{"formula": "K2TlNpCl6", "sg": "P21/c", "xc": "r²SCAN+U", "magnetization [T]": 0.14}
{"formula": "orthorhombic EuMgGe", "sg": "Pnma", "xc": "DFT (r2SCAN)", "magnetization [T]": 1.12, "electron spin polarisation at ε_F [%]": 100}
{"formula": "Li3V2F8", "sg": "P21/c", "xc": "r²SCAN+U", "magnetization [T]": 0.42, "electron spin polarisation at ε_F [%]": 100}
{"formula": "BaFeAm2S5", "sg": "I4/mcm", "xc": "DFT (r2SCAN)", "magnetization [T]": 0.45, "electron spin polarisation at ε_F [%]": 100}
{"formula": "monoclinic CsNp2F8", "sg": "C2/m", "xc": "DFT (r2SCAN)", "magnetization [T]": 0.45, "electron spin polarisation at ε_F [%]": 100}
{"formula": "tetragonal FePtAl2", "sg": "P4/mmm", "xc": "DFT (r2SCAN)", "magnetization [T]": 0.44, "electron spin polarisation at ε_F [%]": 31}
{"formula": "monoclinic K2LiTiBr6", "sg": "P2_1/c", "xc": "r²SCAN+U+rVV10", "magnetization [T]": 0.042}
{"formula": "tetragonal Fe2CoPtN", "sg": "P4/mmm", "xc": "DFT (r2SCAN)", "magnetization [T]": 1.60, "electron spin polarisation at ε_F [%]": -65}
{"formula": "tetragonal NiFe2O4", "sg": "P4_122", "lab value": "NiFe2O4 (spinel, Fd-3m): saturation magnetisation = 0.34 T (298 K)", "xc": "r²SCAN+U", "magnetization [T]": 0.32}
{"formula": "rhombohedral Cs6RuF12", "sg": "R-3", "xc": "DFT (r2SCAN)", "magnetization [T]": 0.086, "electron spin polarisation at ε_F [%]": -100}
{"formula": "CaCd2NpO6", "sg": "R3", "xc": "DFT (r2SCAN)", "magnetization [T]": 0.082}
{"formula": "Na2PbNpCl8", "sg": "P2/m", "xc": "r²SCAN+U", "magnetization [T]": 0.098}